Calculated properties

At the r²SCAN+rVV10 level, Ni(001) on a K-terminated KMgF$_3$(001) substrate shows an interfacial separation of 3.04 Å.

At the r²SCAN+rVV10 level, In(101) on a Mg$_2$SiO$_4$(100) substrate shows an interfacial separation of 2.31 Å.

According to r²SCAN+rVV10, Pt$_3$Sn(111) on an IrO$_2$(100) substrate has an interfacial separation of 1.69 Å.

At the r²SCAN+rVV10 level, Rh(111) on a LaOCl(001) substrate shows an interfacial separation of 2.45 Å.

According to r²SCAN+rVV10, Co(0001) on MgO(110) (rock salt structure) has an interfacial separation of 2.16 Å.

At the r²SCAN+rVV10 level, Pd(111) on a PbF$_2$(110) substrate shows an interfacial separation of 2.48 Å.

According to r²SCAN+rVV10, Zr(0001) on Sr-ended SrHfO3(010) (orthorhombic perovskite structure) has an interfacial separation of 2.54 Å.